Calculated properties

With r2SCAN+rVV10, we obtain for orthorhombic AuScTe₃ (Pnma) a cell volume V of 585.8 Å³, a number of atoms in the cell of 20 and a volume per atom of 29.29 Å³. Calculations on tetragonal ordered In₀.₂Al₀.₈N (I4/m) with PET-OMat-S (machine-learned potential) yield a volume of the unit cell of 188.2 Å³ and a number of atoms in the cell of 20. Calculations on Hf2Al (I4/mcm) with DFT (r2SCAN) yield a conventional cell volume (12 atoms) of 243.0 Å³ and a volume per atom of 20.25 Å³. With SevenNet-l3i5 (machine-learned potential), we obtain for Y5B (C2/m) a conventional cell volume (Z = 2) of 336.5 Å³. With DFT (r2SCAN), we obtain for monoclinic CuAu₄Sn (C2/m) a unit cell volume (Z = 2) of 212.3 Å³. With DFT (LDA), we obtain for Re2STe3 (P-3m1) a unit cell volume of 252.9 Å³ and a number of formula units Z of 2. Calculations on cubic ScHfRuNi (F4̄3m) with DFT-PBEsol yield a unit-cell volume of 253.5 Å³ and a number of atoms in the cell of 16. Calculations on monoclinic Y₂NiRuO₆ (P2₁/c) with DFT (r2SCAN) yield a volume of the conventional unit cell of 224.6 Å³, a number of formula units Z of 2 and a volume per atom of 11.23 Å³. Calculations on tetragonal NiCo₂Ag (P4/mmm) with DFT-PBE yield a conventional cell volume of 50.47 Å³ and a number of formula units Z of 1. Calculations on monoclinic ScGaAl₂N₄ (Cm) with DFT-PBEsol yield a volume of the conventional unit cell of 370.0 Å³ and a number of formula units Z of 4. Calculations on tetragonal Al₅PAs₄ (I4̄m2) with DFT (r2SCAN) yield a unit cell volume of 447.9 Å³, a number of formula units Z of 2 and a volume per atom of 22.39 Å³. Calculations on monoclinic Zn₂MoO₄(TeO₃) (P2₁) with HSEsol yield a cell volume (22 atoms) of 306.5 Å³. Calculations on orthorhombic HfPtGe (Pnma) with MACE-MPA-0 (machine-learned potential) yield a cell volume of 204.3 Å³ and a number of formula units Z of 4. With DFT (r2SCAN), we obtain for monoclinic Ga₂GeSiO₇ (Cm) a cell volume (22 atoms) of 242.1 Å³. Calculations on tetragonal CaIBr (I4/m) with r2SCAN+rVV10 yield a volume of the unit cell (24 atoms) of 964.8 Å³. With hybrid DFT (HSE06), we obtain for rhombohedral Ca₂ScIO₆ (R3) a unit cell volume (hexagonal axes) of 396.5 Å³, a number of formula units Z of 3 and a volume per atom of 13.22 Å³.